According to PET-OMat-S (machine-learned potential), CdPbS4Sn2 (Cmmm) has a Voigt–Reuss–Hill shear modulus of 24.14 GPa, a Young's modulus E in the Hill approximation of 63.43 GPa, a polycrystalline Poisson's ratio ν (Hill average) of 0.314, a vL (polycrystal) of 3.908 km s⁻¹, an aggregate shear-wave velocity VS of 2.037 km s⁻¹ and a θD from elastic constants of 233.8 K.

According to PET-MAD-S 1.6 (machine-learned potential), MgCuInSn (P3m1) has a Voigt–Reuss–Hill shear modulus of 30.62 GPa, a Young's modulus E in the Hill approximation of 77.76 GPa, a C11 of 102.7 GPa, a C12 of 36.20 GPa, a C13 of 26.74 GPa and a C33 of 121.6 GPa.

At the rVV10 level, C6H12N2O4Sn (C2/c) shows a Voigt–Reuss–Hill shear modulus of 3.08 GPa, a Young's modulus E in the Hill approximation of 8.49 GPa and a polycrystalline Poisson's ratio ν (Hill average) of 0.377.

According to DFT (PBEsol), wurtzite aluminum phosphide has a Voigt–Reuss–Hill shear modulus of 44.30 GPa, a Young's modulus E in the Hill approximation of 113.6 GPa, a C11 of 152.2 GPa, a C12 of 60.99 GPa, a C13 of 45.78 GPa and a C33 of 172.3 GPa.

According to PET-OMAD-S (machine-learned potential), GaAlPBi (Pmm2) has a Voigt–Reuss–Hill shear modulus of 23.81 GPa, a Young's modulus E in the Hill approximation of 62.63 GPa, a polycrystalline Poisson's ratio ν (Hill average) of 0.315, a vL (polycrystal) of 4.006 km s⁻¹, an aggregate shear-wave velocity VS of 2.081 km s⁻¹ and a θD from elastic constants of 235.8 K.

At the SevenNet-l3i5 (machine-learned potential) level, C3Nb2Ta (P-6m2) shows a Voigt–Reuss–Hill shear modulus of 140.0 GPa, a Young's modulus E in the Hill approximation of 363.2 GPa, a C11 of 456.3 GPa, a C12 of 193.8 GPa, a C13 of 170.8 GPa and a C33 of 751.6 GPa.

At the vdW-DF2 level, ordered Ba0.5Ca0.5MoO4 (I-4) shows a Voigt–Reuss–Hill shear modulus of 26.99 GPa, a Young's modulus E in the Hill approximation of 71.10 GPa, a Γ-point frequency of the computational cell's topmost phonon branch of 834.1 cm^-1, a BaMoO4–CaMoO4 mixing energy (I41/a endmembers as reference) of 32.13 meV/atom, a polycrystalline Poisson's ratio ν (Hill average) of 0.317 and a vL (polycrystal) of 4.825 km s⁻¹.

According to SevenNet-l3i5 (machine-learned potential), CdPb3Te4 (Pmmm) has a Voigt–Reuss–Hill shear modulus of 19.62 GPa, a Young's modulus E in the Hill approximation of 50.60 GPa, a Γ-point frequency of the computational cell's topmost phonon branch of 109.1 cm^-1, a polycrystalline Poisson's ratio ν (Hill average) of 0.289, a vL (polycrystal) of 2.941 km s⁻¹ and an aggregate shear-wave velocity VS of 1.601 km s⁻¹.